Computed values

La2Zn (space group P4/mmm)
functional: DFT-r2SCAN
E<sub>f</sub>: -0.23 eV atom⁻¹

Ir(100) [Fm-3m]/SrHfO<sub>3</sub>(101) [Pnma] interface
functional: r2SCAN+rVV10
remark: this method failed a lab check: work of separation
work of separation W<sub>sep</sub>: 1.96 J/m²

BaPr2FeS5 (space group I4/mcm)
functional: DFT-r2SCAN
E<sub>f</sub>: -2.00 eV atom⁻¹

CoGeS (space group P21/c)
functional: DFT-r2SCAN
electron effective mass for density of states calculations: 4.9 mₑ
300 K effective density of conduction-band states N<sub>C</sub>: 2.7e+20 cm^-3
energy separation between the two lowest conduction bands: 0.30 eV
hole effective mass m<sub>p</sub>*: 0.56 mₑ
effective hole mass for density of states calculations: 1.2 mₑ
effective valence band density of states (300 K): 3.5e+19 cm^-3

B<sub>2</sub>BaIr<sub>2</sub> (space group Fddd, No. 70)
functional: MACE-MPA-0 (machine-learned potential)
G<sub>Hill</sub>: 58.28 GPa
modulus of elasticity (Hill average): 154.9 GPa
VRH Poisson's ratio: 0.329
polycrystalline longitudinal elastic wave velocity v<sub>l</sub>: 4.572 km s⁻¹
v<sub>t</sub> (polycrystal): 2.308 km s⁻¹
Θ<sub>D</sub> (elastic): 302.6 K

Mn<sub>2</sub>NPY (space group Cmcm, No. 63), (100) slab, film 3.6 angstroms in thickness
functional: HSE12s
maximum spin magnetic moment on a single atom: 4.127 Bohr magnetons

Ag2ScAlSe4 (space group Pmn21)
functional: r2SCAN+rVV10
centroid of the occupied Se 4p PDOS (E<sub>VBM</sub> = 0): -2.60 eV

O<sub>3</sub>TiV (space group R-3, No. 148)
functional: GW (G0W0 from r2SCAN)
theoretical E<sub>g</sub>^dir: 1.12 eV
theoretical SOC-corrected band gap: 0.90 eV
quasi-particle pole strength at the valence band top: 0.59
quasiparticle renormalization factor Z at the CBM: 0.63

ordered Rb<sub>0.5</sub>Na<sub>0.5</sub>PbP (space group P3m1, No. 156)
functional: DFT-HSE06
E<sub>f</sub>: -0.27 eV atom⁻¹

non-crystalline S<sub>53</sub>Te<sub>27</sub>Si<sub>20</sub>
functional: r2SCAN+rVV10
remark: a learned potential made the glass
mass density ρ<sub>m</sub>: 3.16 g/cm3

trirutile-type F<sub>6</sub>Fe<sub>2</sub>Li
functional: r2SCAN+U
max. atomic-sphere spin moment m<sub>s</sub>: 3.81 Bohr magnetons
mean spin-splitting energy over the uppermost 1 eV of the occupied bands: 0.009 eV
splitting between spin-up and spin-down bands averaged over the bottom 1 eV of empty states: 0.008 eV
E(best non-AM order) − E(best AM order): 16 meV per magnetic atom

Al<sub>4</sub>O<sub>11</sub>Y<sub>4</sub> (space group P1, No. 1), O vacancy, Wyckoff position 1a (0.22, 0.84, 0.71)
functional: r2SCAN with HSE06 band edges
remark: The perfect crystal gains by a distortion that a defect or a carrier set off in another calculation, so it is probably unstable at 0 K, and these numbers are for the undistorted form
(+1/0) thermodynamic transition level above the valence band edge: 0.49 eV
(+1/0) thermodynamic transition level below the conduction band edge: 2.28 eV
(0/−1) thermodynamic transition level above the valence band edge: 2.08 eV
(0/−1) thermodynamic transition level below the conduction band edge: 0.69 eV
(−1/−2) thermodynamic transition level above the valence band edge: 2.46 eV
(−1/−2) thermodynamic transition level below the conduction band edge: 0.30 eV

O<sub>6</sub>RuSr<sub>2</sub>Ti (space group P4/mmm, No. 123)
functional: DFT-r2SCAN
bandwidth of hyperbolic dispersion: 0.86 eV
mean ε2 over 800–2500 nm (interband only, no Drude term): 0.11

CsF<sub>8</sub>Re (space group P4/nmm, No. 129), hole transport
functional: r2SCAN with spin–orbit coupling
remark: The holes are so heavy that they may hop rather than move in bands, which the calculation assumes
Seebeck coefficient (1e+18 cm⁻³ doping, 900 K): 839 μV/K
Seebeck coefficient (1e+19 cm⁻³ doping, 900 K): 641 μV/K
Seebeck coefficient (1e+20 cm⁻³ doping, 900 K): 442 μV/K
Seebeck coefficient (1e+21 cm⁻³ doping, 900 K): 240 μV/K

CsCrTe2 (space group R3m)
functional: r2SCAN+rVV10 shifted to the HSE06 gap
static index of refraction (electronic only): 2.96
optical permittivity ε<sub>opt</sub>: 8.76
n at 589 nm: 3.32
long-wavelength Δn: 0.311
birefringence at 589 nm: 0.189
lowest photon energy with direct absorption coefficient α<sub>dir</sub> ≥ 1 μm⁻¹: 1.69 eV

AgCuF<sub>4</sub> (space group I4/mcm, No. 140)
functional: DFT-r2SCAN
CBM effective mass: 1.90 mₑ

Ni(001) bonded to SnO<sub>2</sub>(101) (rutile structure)
functional: r2SCAN+rVV10
remark: this method failed a lab check: a work of adhesion's change between two substrates
work of separation W<sub>sep</sub>: 2.49 J/m²
work of adhesion (limited to the metal's work of cohesion): 2.49 J/m²
contact angle θ: 98 degrees

Cl<sub>8</sub>In<sub>2</sub>SrU (space group Pmmm, No. 47)
functional: r2SCAN+rVV10
volume per atom: 28.6 Å^3/atom

Ca3MgTe4 (space group Cmmm), (241) surface, ending in Ca2Te2 (out of Ca3MgTe4) over Ca3MgTe4, from the bulk band edges
functional: r2SCAN+rVV10
surface IP: 4.55 eV

ordered In<sub>0.25</sub>Ga<sub>0.75</sub>N (space group Cm, No. 8), H in an interstitial position, in the growth limit that most favours this defect
functional: r2SCAN with HSE06 band edges
defect formation enthalpy with the Fermi energy at midgap: 1.04 eV

BaUO4 (space group Pbcm)
functional: DFT-r2SCAN
root mean square displacement (RMSD) of Ba along the crystallographic a axis at 298 K: 0.094 Å
rms vibrational amplitude of Ba in the b direction at 298 K: 0.091 Å
u<sub>rms</sub>,∥c(Ba, 298 K): 0.093 Å
root mean square displacement (RMSD) of U along the crystallographic a axis at 298 K: 0.069 Å
rms vibrational amplitude of U in the b direction at 298 K: 0.063 Å
u<sub>rms</sub>,∥c(U, 298 K): 0.060 Å

C<sub>14</sub>H<sub>10</sub>O<sub>2</sub> (space group P-1, No. 2)
functional: r2SCAN+rVV10
distance to the convex hull: 193 meV/atom
crystal binding energy relative to isolated atoms: 5.40 eV atom⁻¹
crystallographic density D<sub>x</sub>: 1.47 g/cm3

GeS<sub>4</sub>Sc<sub>2</sub> (space group Pnma, No. 62)
functional: r2SCAN with spin–orbit coupling
undoped Seebeck coefficient at 900 K in the density-of-states scattering model: 408 μV/K

Al<sub>0.5625</sub>Ga<sub>0.4375</sub>As/AlAs interface, pseudomorphic on AlAs<sub>0.625</sub>P<sub>0.375</sub>(001)
functional: HSE06 with spin–orbit coupling
CBO (second layer − the first layer): -0.245 eV
VBO (first layer − the second layer): 0.266 eV
theoretical energy gap of the first layer: 1.856 eV
theoretical energy gap of the second layer: 1.877 eV

Pr<sub>2</sub>Rh<sub>5</sub>Sn<sub>4</sub> (space group Fmmm, No. 69)
functional: DFT-r2SCAN
B<sub>0</sub>: 120 GPa

Ba<sub>5</sub>Br<sub>6</sub>O<sub>4</sub>Si (space group C2/c, No. 15)
functional: r2SCAN+rVV10
hole mass 10° off the ab-plane normal: 3.2 mₑ
m<sub>h</sub>* along b: 5.6 mₑ
hole effective mass m<sub>h</sub>* at 10° from [100]: 8.9 mₑ

Sc2Ni3IrSn4 (space group P-4m2)
functional: DFT-r2SCAN
mean Bader effective charge Q<sub>B</sub> of Sc: 1.61 e
mean Bader effective charge Q<sub>B</sub> of Ni: -0.63 e
mean Bader effective charge Q<sub>B</sub> of Ir: -1.36 e
mean Bader effective charge Q<sub>B</sub> of Sn: 0.01 e

Cu<sub>2</sub>Mg<sub>12</sub>Zn<sub>7</sub> (space group P-3, No. 147), (0001) slab
functional: the study of adsorption in HSE06 (starting from r2SCAN's structures)
Cl adsorption energy (HSE06): -1.64 eV
ΔE<sub>ads</sub>(OH) at the HSE06 level: -1.46 eV
HSE06 adsorption energy difference E<sub>ads</sub>(Cl) − E<sub>ads</sub>(OH): -0.18 eV

AuK<sub>5</sub>P<sub>2</sub> (space group P6<sub>3</sub>/mmc, No. 194), electrons as charge carriers
functional: r2SCAN with spin–orbit coupling
remark: The undoped crystal's own electrons and holes change the coefficient by 10 μV/K or more up to 10¹⁸ per cm³ at 900 K, and the second set's often at heavier doping and lower temperature too. Those values hang on the gap, and on giving electrons and holes the same relaxation time. r2SCAN usually makes a gap too narrow. HSE06 gives these bands a gap of 1.23 eV
Seebeck coefficient (1e+18 cm⁻³ doping, 300 K): -354 μV/K
Seebeck coefficient (1e+19 cm⁻³ doping, 300 K): -168 μV/K

Ga<sub>6</sub>La (space group P4/nbm, No. 125)
functional: DFT-r2SCAN
remark: has imaginary modes; without LO-TO splitting
highest Γ-point phonon frequency: 270 1/cm

Cu<sub>3</sub>Er<sub>3</sub>Sb<sub>4</sub> (space group I-43d, No. 220)
functional: DFT-r2SCAN
stiffness coefficient c<sub>11</sub>: 162 GPa
stiffness coefficient c<sub>12</sub>: 47.5 GPa
stiffness coefficient c<sub>44</sub>: 55.5 GPa

Au<sub>2</sub>Sn<sub>2</sub>Sr (space group P4/nmm, No. 129), (001) slab, terminated by a half-occupied layer of Au over Sr
functional: DFT-r2SCAN
E<sub>vac</sub> − E<sub>F</sub>: 3.52 eV